DFT-PBEsol gives CoPdNi₂ (#166) a lattice parameter a of 2.558 angstrom, a unit cell dimension c of 24.62 angstrom, a mass density of 10.10 g cm⁻³, a mean nearest-neighbour distance of 2.460 angstrom and a mean Ni–neighbor distance (12 nearest neighbors) of 2.543 angstrom.

DFT-r2SCAN predicts that Ti₆Ga₂C (#123) has a lattice parameter a of 4.127 angstrom, a unit cell dimension c of 7.979 angstrom, a mass density of 5.359 g cm⁻³, a mean nearest-neighbour distance of 2.413 angstrom, a shortest C–X distance (X in the first shell) of 2.064 angstrom and a longest center-to-vertex distance in the C coordination polyhedron of 2.113 angstrom.